Computed values

[HSE06 + SOC] junction between Si₀.₀₆₂₅Ge₀.₉₃₇₅ and In₀.₃₇₅Ga₀.₆₂₅P on AlAs₀.₅P₀.₅(110): Ev(Si₀.₀₆₂₅Ge₀.₉₃₇₅) - Ev(In₀.₃₇₅Ga₀.₆₂₅P) = 1.001 eV, calculated energy gap of Si₀.₀₆₂₅Ge₀.₉₃₇₅ = 0.679 eV
[a dielectric-dependent hybrid + SOC] junction between YGa₀.₇₅In₀.₂₅O₃ and Sr₀.₅Pb₀.₅TiO₃ on Sr₀.₅Pb₀.₅TiO₃(001): Ev(YGa₀.₇₅In₀.₂₅O₃) - Ev(Sr₀.₅Pb₀.₅TiO₃) = -1.233 eV, calculated energy gap of YGa₀.₇₅In₀.₂₅O₃ = 5.713 eV, calculated energy gap of Sr₀.₅Pb₀.₅TiO₃ = 2.560 eV
[a dielectric-dependent hybrid + SOC] junction between β-Al₀.₂₅In₀.₂₅Ga₁.₅O₃ and β-Al₀.₅Ga₁.₅O₃ on β-Al₀.₅Ga₁.₅O₃(001) (remark: this method failed a lab check: barrier for holes): Ev(β-Al₀.₂₅In₀.₂₅Ga₁.₅O₃) - Ev(β-Al₀.₅Ga₁.₅O₃) = 0.039 eV
[a dielectric-dependent hybrid + SOC] junction between BaTiO₃ and PbTiO₃ on PbTiO₃(001): Ev(BaTiO₃) - Ev(PbTiO₃) = -0.841 eV, calculated energy gap of BaTiO₃ = 3.198 eV, calculated energy gap of PbTiO₃ = 2.467 eV